DFT results

- FeZr3 [P4/mmm, no. 123]: GGA-PBEsol elastic modulus C12 72.90 GPa, elastic modulus C13 80.37 GPa, elastic modulus C33 165.1 GPa, elastic modulus C44 34.97 GPa, largest local magnetic moment (spin contribution) 0.688 μ_B, Voigt-Reuss-Hill Poisson ratio ν_VRH 0.340
- SrZr5N7 [Cmcm]: r2SCAN meta-GGA elastic stiffness constant C11 412 GPa, elastic stiffness constant C12 111 GPa, elastic stiffness constant C13 109 GPa, elastic stiffness constant C22 382 GPa, elastic stiffness constant C23 129 GPa, elastic stiffness constant C33 285 GPa
- Mo2O11P2 [Fmm2, no. 42]: r²SCAN+U heat of formation -2.13 eV/atom
- VTaO4 [I41md, no. 109], at 600 K: r²SCAN+U κ_L,a 5.4 W/(m·K), phonon thermal conductivity along b 5.4 W/(m·K), κ_ph ∥ c 5.2 W/(m·K)
- HfCdSiO5 [C2/c, no. 15]: r²SCAN shifted to the HSE06 gap RI at 589 nm (vibration direction 7° from a) 1.85, refractive index at 589 nm nearly normal to the ab plane 1.88, RI at 589 nm (along b) 1.90
- Sn9In2Ba3 [Immm, no. 71]: r2SCAN meta-GGA small-sphere absorption in water over the 400–700 nm range 13 μm²/μm³, small-sphere absorption in water over the 700–1350 nm range 3.9 μm²/μm³
- AuAs [P-3m1, no. 164], on the lattice of PtAs: r2SCAN meta-GGA product of resistivity and electron mean free path in the ab plane 10.25 10⁻¹⁶ Ω m², out-of-plane (c-axis) ρλ product 13.17 10⁻¹⁶ Ω m²
- CdMg2Cl6 [C2/m, no. 12]: HSE06+D3 atomic volume 23.8 Å³ per atom
- RhBa8N2 [C2/m, no. 12]: r²SCAN+rVV10 heat of formation -0.35 eV/atom
- Ir2ZnSe4 [Fd-3m, no. 227]: HSE06 + SOC Seebeck coefficient S (undoped, DOS scattering, 900 K) -863 uV/K
- CoBaO2 [P3121, no. 152]: r²SCAN+U maximum magnetic moment on an individual atom 2.38 μ_B, magnetization 0.00 T, magnetic energy difference ΔE = E_other − E_FM (lowest-energy other order) -74 meV per magnetic atom
- film of hexagonal AuSn (10-11) on monoclinic HgCdO2 (100): r²SCAN+rVV10 shortest distance across the interface 2.00 Å, interface dipole -0.31 eV